When a Ca–Ti defect pair (Ca_Hf–Ti_Hf) in monoclinic HfO₂ is calculated with PBE0 (remark: the host may rearrange around Ca_Hf–Ti_Hf(+1); the host may rearrange around Ca_Hf(0)), the pair binding energy ((Ca_Hf-Ti_Hf)• formed from Ca_Hf× + Ti_Hf•, positive if bound) is 0.53 eV.